Simulation summary

formula & symmetry & theory & result \\
\hline
ZnCdSeTe & P3m1, trigonal & Stillinger-Weber (force field) & cell volume 334.3 Å³; number of atoms in the cell 12 \\
BiInLi$_{2}$Te$_{4}$ & P2/m, monoclinic & r2SCAN+D3(BJ)+SOC & cell volume 223.0 Å³; number of atoms in the cell 8; volume per atom 27.87 Å³ \\